DFT results

* Cu3RuO6 in R-3: r2SCAN B_0 172 GPa
* In4As2NP in Cm: MACE-MPA-0 (machine-learned potential) lowest optical phonon frequency at Γ (imaginary shown as negative) 46.11 cm⁻¹
* Cd4TeSe3 in P-43m: r2SCAN+rVV10 shortest Cd–Se bond length 2.66 angstrom, shortest Cd–Te bond length 2.78 angstrom
* Ni3VSb2(PO4)6 in R3: r2SCAN+U electron effective mass m* 4.90 m0
* LiNb5O8 in P21/c: r2SCAN ρ 5.31 g/cm^3, signed distance to the hull of all other phases (positive above) 124 meV/atom, cohesive energy per atom 6.50 eV atom⁻¹
* trigonal SiO2(01-11) covered by 3C-Ag(110): r2SCAN+rVV10 with HSE06 band edges (remark: this method failed a lab check: a barrier's change between two metals on one substrate) n-type Schottky barrier height 4.03 eV, p-type Schottky barrier height 3.83 eV; vs experiment: Ag on SiO2 (amorphous): Schottky barrier for electrons 4.2 eV (typical value)
* CaRhGa2 in Cmcm: r2SCAN reflectance at 450 nm 46 %, reflectance at 550 nm 53 %, reflectance at 633 nm 64 %, reflectance at 650 nm 66 %
* Zr3Ni3Sb4 in I-43d, holes: HSE06 + spin-orbit coupling highest power factor normalised by the relaxation time at room temperature 19 ×10¹⁰ W/(m K² s), highest power factor normalised by the relaxation time at 600 K 38 ×10¹⁰ W/(m K² s), highest power factor normalised by the relaxation time at 900 K 46 ×10¹⁰ W/(m K² s)